DFT results

| Compound | Symmetry | System | Functional | Result | measured |
|---|---|---|---|---|---|
| rhombohedral nickel telluride Ni₃Te₄ | R3̄m | at a pressure of 5 GPa | PBEsol+DMFT | electronic specific-heat coefficient γ 14.084 mJ/(mol K²) | - |
| rhombohedral intermetallic AcMg₄In₂ | R3̄m | - | r2SCAN | E_above_hull 18 meV/atom; crystal binding energy relative to isolated atoms 2.48 eV per atom; N(EF) 0.34 per eV per atom; unrenormalised electronic heat capacity coefficient 5.67 mJ/(mol K²); mass per unit volume 4.98 g cm⁻³; SOC-corrected formation energy -0.317 eV per atom | - |
| tetragonal strontium sulfide SrS₂ | I4/mcm | - | r2SCAN | Cv(50 K) 20.4 J/(mol K); Cv(100 K) 45.6 J/(mol K); Cv(200 K) 63.3 J/(mol K); Cv(298 K) 68.7 J/(mol K); Cv(600 K) 73.2 J/(mol K); Cv(1000 K) 74.1 J/(mol K) | - |
| trigonal palladium nickel indium antimonide PdNi₂InSb | P3m1 | - | PBEsol+DMFT | electronic specific-heat coefficient γ 8.025 mJ/(mol K²) | - |
| rhombohedral AlZnSbTe | R3m | element: Zn | r2SCAN, harmonic | upper edge divided by lower edge of the lowest-frequency gap in the r2SCAN phonon spectrum (set to 1 without a gap) 1.1; r2SCAN ZPE 30.1 meV/atom; vibrational contribution to the entropy at 298 K using the r²SCAN functional 146.8 J/(mol K); mean vibration frequency of zinc atoms with the r²SCAN meta-GGA 133 cm-1; ⟨F⟩_Zn (r²SCAN) 80 N/m; 1D u_rms(Zn) at 0 K (r2SCAN) 0.0503 Å | - |
| trigonal bismuth palladium selenide BiPdSe | P3m1 | - | r2SCAN | E_above_hull 97 meV/atom; crystal binding energy relative to isolated atoms 3.28 eV per atom; N(EF) 0.41 per eV per atom; unrenormalised electronic heat capacity coefficient 2.91 mJ/(mol K²); mass per unit volume 9.45 g cm⁻³; SOC-corrected formation energy -0.282 eV per atom | BiPdSe (padmaite, P213): density 9.86 g/cm³ (calculated from X-ray cell) |
| Ag2Ga3 | C2/c | - | r2SCAN | E_above_hull 89 meV/atom; crystal binding energy relative to isolated atoms 2.77 eV per atom; N(EF) 0.30 per eV per atom; unrenormalised electronic heat capacity coefficient 3.55 mJ/(mol K²); mass per unit volume 7.67 g cm⁻³ | - |
| orthorhombic strontium magnesium phosphide Sr₂MgP₂ | Cmc2₁ | - | r2SCAN+rVV10 | Cv(50 K) 31.5 J/(mol K); Cv(100 K) 72.5 J/(mol K); Cv(200 K) 106.0 J/(mol K); Cv(298 K) 115.5 J/(mol K); Cv(600 K) 122.5 J/(mol K); Cv(1000 K) 124.0 J/(mol K) | - |
| hexagonal hafnium osmium phosphide HfOsP | P6̄2m | - | r2SCAN | E_above_hull 15 meV/atom; crystal binding energy relative to isolated atoms 6.91 eV per atom; N(EF) 0.62 per eV per atom; unrenormalised electronic heat capacity coefficient 4.35 mJ/(mol K²); mass per unit volume 14.72 g cm⁻³; SOC-corrected formation energy -0.942 eV per atom | - |
| ScZrCo4 | F-43m | - | r2SCAN | E_above_hull 14 meV/atom; crystal binding energy relative to isolated atoms 5.02 eV per atom; N(EF) 0.82 per eV per atom; unrenormalised electronic heat capacity coefficient 11.58 mJ/(mol K²); mass per unit volume 7.50 g cm⁻³ | - |
| cubic intermetallic LaYIrPd | F4̄3m | - | r2SCAN | E_above_hull 91 meV/atom; crystal binding energy relative to isolated atoms 5.62 eV per atom; N(EF) 0.56 per eV per atom; unrenormalised electronic heat capacity coefficient 5.24 mJ/(mol K²); mass per unit volume 9.86 g cm⁻³; SOC-corrected formation energy -0.781 eV per atom | - |
| Sc2RhZn | Fm-3m | - | PBEsol+DMFT | electronic specific-heat coefficient γ 6.028 mJ/(mol K²) | - |
| triclinic Ni₄Sr₄Sb₃AsN₂ | P1 | - | PBEsol+DMFT | electronic specific-heat coefficient γ 23.84 mJ/(mol K²) | - |
| rhombohedral intermetallic PtNi₃ | R3̄m | - | PBEsol+DMFT | electronic specific-heat coefficient γ 69.80 mJ/(mol K²) | - |
| monoclinic technetium palladium oxide TcPdO₄ | P2₁/c | using the MnPdO₄ cell parameters | PBEsol+DMFT | electronic specific-heat coefficient γ 14.670 mJ/(mol K²) | - |
| orthorhombic zinc zirconium nitride ZnZr₆N₄ | Cmcm | - | r2SCAN, harmonic | vibrational contribution to the entropy at 298 K using the r²SCAN functional 249 J/(mol K); highest Γ-point phonon frequency without LO-TO splitting (r2SCAN) 518 cm-1; largest imaginary phonon frequency (r2SCAN, given as negative, 0 if none) 0 cm-1; minimum optical phonon frequency at q = 0 (r2SCAN, imaginary given as negative) 61 cm-1; phonon DOS centroid (r2SCAN) 286 cm-1; r2SCAN ZPE 53.2 meV/atom | - |
| cubic intermetallic MgCoIrSn | F4̄3m | (110) biaxial strain, ε = -1.5% | PBEsol+DMFT | electronic specific-heat coefficient γ 10.808 mJ/(mol K²) | - |
| orthorhombic lanthanum indium germanide La₆InGe₂ | Immm | - | r2SCAN | E_above_hull 51 meV/atom; crystal binding energy relative to isolated atoms 4.38 eV per atom; N(EF) 0.77 per eV per atom; unrenormalised electronic heat capacity coefficient 16.29 mJ/(mol K²); mass per unit volume 6.30 g cm⁻³ | - |
| Co14RhIr | P4/mmm | - | r2SCAN | crystal binding energy relative to isolated atoms 4.91 eV per atom; N(EF) 0.71 per eV per atom; unrenormalised electronic heat capacity coefficient 26.7 mJ/(mol K²); mass per unit volume 10.19 g cm⁻³; SOC-corrected formation energy 0.010 eV per atom | - |
| tetragonal intermetallic YPtAl₅ | P4/mmm | - | r2SCAN | E_above_hull 59 meV/atom; crystal binding energy relative to isolated atoms 4.64 eV per atom; N(EF) 0.30 per eV per atom; unrenormalised electronic heat capacity coefficient 5.04 mJ/(mol K²); mass per unit volume 5.45 g cm⁻³; SOC-corrected formation energy -0.670 eV per atom | - |
| Nb3Mo5 | Im-3m | - | PBEsol+DMFT | electronic specific-heat coefficient γ 10.544 mJ/(mol K²) | - |
| tetragonal BiCa₂Ba₂SbO | I4mm | - | r2SCAN+rVV10 | Cv(50 K) 74.9 J/(mol K); Cv(100 K) 126.7 J/(mol K); Cv(200 K) 158.9 J/(mol K); Cv(298 K) 166.6 J/(mol K); Cv(600 K) 172.9 J/(mol K); Cv(1000 K) 173.6 J/(mol K) | - |
| orthorhombic Sr₃SiO | Imma | - | PBEsol | lowest zone-center optical phonon frequency (negative if imaginary) 14.52 cm-1; average linear thermal expansion coefficient at 300 K 13.88 ×10⁻⁶ K⁻¹; heat-capacity-weighted average of the mode Grüneisen parameters at 300 K 1.373; constant-pressure heat capacity at 300 K 119.00 J/(mol K); entropy (298.15 K) 178.60 J/(mol K) | - |
| TiNi2Cu | Pmmn | - | r2SCAN | Cv(50 K) 16.0 J/(mol K); Cv(100 K) 53.6 J/(mol K); Cv(200 K) 83.6 J/(mol K); Cv(298 K) 92.0 J/(mol K); Cv(600 K) 97.6 J/(mol K); Cv(1000 K) 99.2 J/(mol K) | - |
| YRh2Ga2 | I4/mmm | - | r2SCAN | E_above_hull 4 meV/atom; crystal binding energy relative to isolated atoms 5.02 eV per atom; N(EF) 0.43 per eV per atom; unrenormalised electronic heat capacity coefficient 5.05 mJ/(mol K²); mass per unit volume 8.18 g cm⁻³ | - |
| Ru6Al5Si | Cmmm | - | r2SCAN | E_above_hull 0.0 meV/atom; crystal binding energy relative to isolated atoms 5.78 eV per atom; N(EF) 0.69 per eV per atom; unrenormalised electronic heat capacity coefficient 19.3 mJ/(mol K²); mass per unit volume 8.15 g cm⁻³ | - |
| CsLaTe2 | C2/m | - | r2SCAN+rVV10, harmonic | upper edge divided by lower edge of the lowest-frequency gap in the r2SCAN phonon spectrum (set to 1 without a gap) 1; r2SCAN ZPE 15.1 meV/atom; vibrational contribution to the entropy at 298 K using the r²SCAN functional 203.6 J/(mol K) | - |
| tetragonal intermetallic Tm₂In₃ | P4/m | - | ab initio molecular dynamics (r2SCAN, at a learned potential's melting point) | AIMD enthalpy change on melting 62.0 kJ/mol; ΔV_fus/V_solid 4.3 %; AIMD crystal volume at the calculated melting temperature 26.74 A^3/atom; density ρ in the molten state at the predicted melting temperature (ab initio MD) 8.12 g cm⁻³; AIMD mean atomic diffusivity in the liquid at the calculated Tm 0.6 10⁻⁵ cm²/s; electronic DOS at EF of the melt from ab initio molecular dynamics at the calculated melting temperature 0.62 per eV and atom | - |
| monoclinic lanthanum tin silicide La₄Sn₅Si₂ | P2/m | - | r2SCAN | E_above_hull 27 meV/atom; crystal binding energy relative to isolated atoms 4.51 eV per atom; N(EF) 0.37 per eV per atom; unrenormalised electronic heat capacity coefficient 9.7 mJ/(mol K²); mass per unit volume 6.48 g cm⁻³; SOC-corrected formation energy -0.751 eV per atom | - |
| orthorhombic intermetallic YCo₅Ga₇ | Imm2 | - | r2SCAN | E_above_hull 39 meV/atom; crystal binding energy relative to isolated atoms 3.95 eV per atom; N(EF) 0.44 per eV per atom; unrenormalised electronic heat capacity coefficient 13.5 mJ/(mol K²); mass per unit volume 7.98 g cm⁻³ | - |
| tetragonal intermetallic Zr₁₂In₃Al | P4/mmm | - | r2SCAN | E_above_hull 1 meV/atom; crystal binding energy relative to isolated atoms 5.24 eV per atom; N(EF) 0.70 per eV per atom; unrenormalised electronic heat capacity coefficient 26.2 mJ/(mol K²); mass per unit volume 6.94 g cm⁻³ | - |
| monoclinic intermetallic Zn₂Co | C2/m | - | PBEsol+DMFT | electronic specific-heat coefficient γ 4.266 mJ/(mol K²) | - |